According to DFT (r2SCAN), TiTaRe$_{2}$ (Fm$\bar{3}$m) has a modulus of rigidity of 125 GPa and a Young's modulus of 325 GPa.

According to DFT (r2SCAN), Ba$_{2}$SrOs$_{3}$Ir$_{3}$B$_{6}$ (I$\bar{4}$m2) has a modulus of rigidity of 53 GPa and a Young's modulus of 136 GPa.

At the DFT (r2SCAN) level, monoclinic Ca2RuF8 (C2/m) shows a modulus of rigidity of 27.9 GPa, a Young's modulus of 74.3 GPa, a Poisson's ratio σ of 0.33, a theoretical density of 3.73 g/cm^3, a bulk modulus under hydrostatic loading of 72.7 GPa and a universal anisotropy factor A$_{U}$ of 4.7.

At the DFT (r2SCAN) level, AlMoSiO$_{5}$ (Pmc2$_{1}$) shows a modulus of rigidity of 64 GPa and a Young's modulus of 168 GPa.

At the r2SCAN+rVV10 level, Sr3Sc4O9 (R3) shows a modulus of rigidity of 64 GPa and a Young's modulus of 166 GPa.

According to DFT (r2SCAN), β-molybdenum digermanide has a modulus of rigidity of 151 GPa and a Young's modulus of 353 GPa.

At the DFT (r2SCAN) level, Ta$_{6}$Mo (I4/mmm) shows a modulus of rigidity of 61.4 GPa, a Young's modulus of 168 GPa, a Poisson's ratio σ of 0.37, a theoretical density of 15.9 g/cm^3, a bulk modulus under hydrostatic loading of 211 GPa and a universal anisotropy factor A$_{U}$ of 0.01.

At the DFT (r2SCAN) level, Nb$_{5}$CrMn$_{4}$ (P4/mmm) shows a modulus of rigidity of 97.7 GPa, a Young's modulus of 255 GPa, a Poisson's ratio σ of 0.31, a theoretical density of 8.52 g/cm^3, a bulk modulus under hydrostatic loading of 218 GPa and a universal anisotropy factor A$_{U}$ of 0.65.

According to r2SCAN+rVV10, Pt3Bi4Te2 (P31m) has a modulus of rigidity of 20 GPa and a Young's modulus of 54 GPa.

At the DFT (r2SCAN) level, MgTiZn$_{2}$ (P4/mmm) shows a modulus of rigidity of 51.6 GPa, a Young's modulus of 128 GPa, a Poisson's ratio σ of 0.24, a theoretical density of 5.22 g/cm^3, a bulk modulus under hydrostatic loading of 83.2 GPa and a universal anisotropy factor A$_{U}$ of 1.8.

According to DFT (r2SCAN), Zr2Zn3Al (R-3m) has a modulus of rigidity of 75 GPa and a Young's modulus of 185 GPa.

According to r2SCAN+rVV10, Ba$_{2}$RhP (R3m) has a modulus of rigidity of 5.9 GPa, a Young's modulus of 16.3 GPa, a Poisson's ratio σ of 0.38, a theoretical density of 4.94 g/cm^3, a bulk modulus under hydrostatic loading of 19.8 GPa and a universal anisotropy factor A$_{U}$ of 18.

According to r2SCAN+rVV10, CsCl-type ThBi has a modulus of rigidity of 38 GPa and a Young's modulus of 97 GPa.

According to DFT (r2SCAN), V3Cr3Mn2 (Pmmm) has a modulus of rigidity of 87.7 GPa, a Young's modulus of 205 GPa, a Poisson's ratio σ of 0.17, a theoretical density of 6.70 g/cm^3, a bulk modulus under hydrostatic loading of 103 GPa and a universal anisotropy factor A$_{U}$ of 0.27.

At the DFT (r2SCAN) level, BaBe2(BO3)2 (Fddd) shows a modulus of rigidity of 40 GPa and a Young's modulus of 105 GPa.

At the DFT (r2SCAN) level, TmCuO$_{2}$ (R$\bar{3}$m) shows a modulus of rigidity of 40 GPa and a Young's modulus of 111 GPa.

At the DFT (r2SCAN) level, Sc$_{5}$Ni$_{2}$ (C2/c) shows a modulus of rigidity of 23.9 GPa, a Young's modulus of 64.9 GPa, a Poisson's ratio σ of 0.36, a theoretical density of 4.04 g/cm^3, a bulk modulus under hydrostatic loading of 74.9 GPa and a universal anisotropy factor A$_{U}$ of 0.33.

At the DFT (r2SCAN) level, BaCd$_{2}$ (Imma) shows a modulus of rigidity of 7.0 GPa, a Young's modulus of 19.4 GPa, a Poisson's ratio σ of 0.39, a theoretical density of 6.29 g/cm^3, a bulk modulus under hydrostatic loading of 29.8 GPa and a universal anisotropy factor A$_{U}$ of 2.2.

At the DFT (r2SCAN) level, Rb$_{2}$Bi(ClO$_{4}$)$_{5}$ (P$\bar{1}$) shows a modulus of rigidity of 7.1 GPa, a Young's modulus of 18.5 GPa, a Poisson's ratio σ of 0.30, a theoretical density of 3.35 g/cm^3, a bulk modulus under hydrostatic loading of 14.8 GPa and a universal anisotropy factor A$_{U}$ of 0.83.

At the r2SCAN+U level, MgMnO$_{2}$ (P2$_{1}$/m) shows a modulus of rigidity of 94.0 GPa, a Young's modulus of 236 GPa, a Poisson's ratio σ of 0.26, a theoretical density of 4.55 g/cm^3, a bulk modulus under hydrostatic loading of 162 GPa and a universal anisotropy factor A$_{U}$ of 0.17.

According to r2SCAN+U+rVV10, Rb$_{3}$Mo$_{2}$Cl$_{9}$ (P6$_{3}$/mmc) has a modulus of rigidity of 7.3 GPa, a Young's modulus of 19.2 GPa, a Poisson's ratio σ of 0.32, a theoretical density of 3.34 g/cm^3, a bulk modulus under hydrostatic loading of 17.7 GPa and a universal anisotropy factor A$_{U}$ of 2.1.

According to DFT (r2SCAN), Sc2FeIr5B2 (P4/mbm) has a modulus of rigidity of 117 GPa, a Young's modulus of 304 GPa, a Poisson's ratio σ of 0.30, a theoretical density of 14.1 g/cm^3, a bulk modulus under hydrostatic loading of 251 GPa and a universal anisotropy factor A$_{U}$ of 0.25.

At the DFT (r2SCAN) level, Zr$_{2}$AlN (R$\bar{3}$m) shows a modulus of rigidity of 86.1 GPa, a Young's modulus of 216 GPa, a Poisson's ratio σ of 0.25, a theoretical density of 5.65 g/cm^3, a bulk modulus under hydrostatic loading of 145 GPa and a universal anisotropy factor A$_{U}$ of 0.93.

At the DFT (r2SCAN) level, Zr$_{3}$AuIn$_{2}$ (P4/mmm) shows a modulus of rigidity of 51.2 GPa, a Young's modulus of 133 GPa, a Poisson's ratio σ of 0.30, a theoretical density of 9.19 g/cm^3, a bulk modulus under hydrostatic loading of 111 GPa and a universal anisotropy factor A$_{U}$ of 0.82.

According to r2SCAN+rVV10, C$_{6}$H$_{4}$BrHgNO$_{2}$ (C2/c) has a modulus of rigidity of 7.3 GPa, a Young's modulus of 19.2 GPa, a Poisson's ratio σ of 0.32, a theoretical density of 3.65 g/cm^3, a bulk modulus under hydrostatic loading of 14.5 GPa and a universal anisotropy factor A$_{U}$ of 7.4.

According to DFT (r2SCAN), UIrAl (P-62m) has a modulus of rigidity of 57 GPa and a Young's modulus of 151 GPa.

According to r2SCAN+rVV10, Rb$_{2}$PtS$_{2}$ (Immm) has a modulus of rigidity of 21.7 GPa, a Young's modulus of 55.3 GPa, a Poisson's ratio σ of 0.28, a theoretical density of 5.54 g/cm^3, a bulk modulus under hydrostatic loading of 39.0 GPa and a universal anisotropy factor A$_{U}$ of 1.4.

According to DFT (r2SCAN), Fe$_{2}$P$_{3}$S (Pm) has a modulus of rigidity of 141 GPa, a Young's modulus of 327 GPa, a Poisson's ratio σ of 0.16, a theoretical density of 5.03 g/cm^3, a bulk modulus under hydrostatic loading of 153 GPa and a universal anisotropy factor A$_{U}$ of 0.85.

According to DFT (r2SCAN), CaCu6Si2 (P4/mmm) has a modulus of rigidity of 54.6 GPa, a Young's modulus of 142 GPa, a Poisson's ratio σ of 0.30, a theoretical density of 6.27 g/cm^3, a bulk modulus under hydrostatic loading of 117 GPa and a universal anisotropy factor A$_{U}$ of 1.7.

According to r2SCAN+rVV10, Bi2In2Se5 (P-3m1) has a modulus of rigidity of 19 GPa and a Young's modulus of 50 GPa.

According to DFT (r2SCAN), VMo$_{15}$ (Cmmm) has a modulus of rigidity of 123 GPa, a Young's modulus of 319 GPa, a Poisson's ratio σ of 0.30, a theoretical density of 9.99 g/cm^3, a bulk modulus under hydrostatic loading of 269 GPa and a universal anisotropy factor A$_{U}$ of 0.27.

According to DFT (r2SCAN), RhZnSn (P4/nmm) has a modulus of rigidity of 37.0 GPa, a Young's modulus of 102 GPa, a Poisson's ratio σ of 0.37, a theoretical density of 9.46 g/cm^3, a bulk modulus under hydrostatic loading of 135 GPa and a universal anisotropy factor A$_{U}$ of 8.1.